Calculated properties

1. olivine-type Mg$_2$GeS$_4$, vacant sulfur site (VS), position 8d, fractional coordinates 0.17, 0.52, 0.25, growth limit with the lowest E$_{form}$ for this defect: r2SCAN with HSE06 band edges (remark: further charges may be stable) formation energy ΔE$_f$ with the Fermi level at the center of the bandgap 1.49 eV